Computed values

vdW-DF2 run on ZrAu2 (space group I4/mmm) finished: volume of the conventional unit cell = 125.8 Å³, number of formula units Z = 2, volume per atom = 20.96 Å³
DFT (PBEsol) run on Ag3Sn2Sb2 (space group P-1) (remark: doubtful: the cells may differ in a second way, such as a distortion that only some of them made, so their differences needn't come from the stated change) finished: cell volume V (7 atoms) = 163.8 Å³
r2SCAN+U run on orthorhombic MnSbO3 (space group Pnma, No. 62) finished: volume of the conventional unit cell (Z = 4) = 244.4 Å³
GFN1-xTB (tight binding) run on SnGe (space group P63mc) finished: volume of the conventional unit cell (4 atoms) = 113.1 Å³
rigid-ion Morse (force field) run on tetragonal Ba2TiO4 (space group I4/mmm, No. 139) finished: volume of the unit cell = 214.3 Å³, number of formula units Z = 2, volume per atom = 15.31 Å³
r2SCAN+SOC run on tetragonal CuGaAl (space group P4/nmm, No. 129) finished: unit-cell volume = 94.28 Å³, number of formula units Z = 2
HSE06+D3 run on triclinic C6H6AlIO2 (space group P-1, No. 2) finished: volume of the conventional unit cell = 397.9 Å³, number of atoms in the cell = 32
r2SCAN+rVV10 run on tetragonal CaY2S4 (space group I-4m2, No. 119) finished: unit cell volume (Z = 2) = 341.3 Å³
DFT (r2SCAN) run on MnCrVS4 (space group Cm) finished: unit cell volume (Z = 2) = 237.6 Å³
r2SCAN+D3(BJ) run on orthorhombic BeZnBr4 (space group I222, No. 23) finished: volume of the conventional unit cell = 342.8 Å³, number of formula units Z = 2, volume per atom = 28.57 Å³
DFT (r2SCAN) run on NdAsO4 (space group I41/a) finished: cell volume = 305.3 Å³, number of atoms in the cell = 24, volume per atom = 12.72 Å³
rev-vdW-DF2 run on tetragonal Si2CS2 (space group I-4m2, No. 119) finished: cell volume V = 164.1 Å³, number of atoms in the cell = 10
r2SCAN+rVV10 run on trigonal KAgPuCl6 (space group P-31c, No. 163) finished: conventional cell volume = 540.5 Å³, number of formula units Z = 2
r2SCAN+rVV10 run on orthorhombic Fe2BrF5 (space group Cmmm, No. 65) finished: conventional cell volume (32 atoms) = 572.2 Å³, volume per atom = 17.88 Å³
DFT (r2SCAN) run on monoclinic WAs2 (space group C2/m, No. 12) finished: cell volume V = 204.5 Å³, number of formula units Z = 4
DFT (r2SCAN) run on HfWCSi (space group R3m) finished: cell volume (hexagonal axes, 12 atoms) = 170.8 Å³, volume per atom = 14.23 Å³
DFT (PBE) run on rhombohedral Mg2Zn5S6Se (space group R3m, No. 160) finished: unit cell volume (hexagonal axes, Z = 3) = 901.1 Å³
SevenNet-l3i5 (machine-learned potential) run on tetragonal Cu5PdNi2 (space group I4/mmm, No. 139) finished: cell volume V = 192.2 Å³, number of atoms in the cell = 16
DFT (r2SCAN) run on orthorhombic Pt3Ag5 (space group Cmmm, No. 65) finished: unit cell volume = 263.0 Å³, number of formula units Z = 2
DFT (r2SCAN) run on monoclinic ZnAlSbTe (space group Cm, No. 8) finished: unit-cell volume = 231.0 Å³, number of atoms in the cell = 8
DFT (r2SCAN) run on monoclinic LaCu2Au4 (space group P21/c, No. 14) finished: unit cell volume = 515.2 Å³, number of atoms in the cell = 28, volume per atom = 18.40 Å³
DFT (PBEsol) run on tetragonal Hf2TiSiO8 (space group I-4m2, No. 119) finished: cell volume V (24 atoms) = 271.5 Å³
GFN1-xTB (tight binding) run on cubic BAs (space group F-43m) finished: unit-cell volume = 104.5 Å³, number of atoms in the cell = 8
DFT (r2SCAN) run on WC-type ZrS (space group P-6m2, No. 187) finished: unit cell volume = 35.80 Å³, number of formula units Z = 1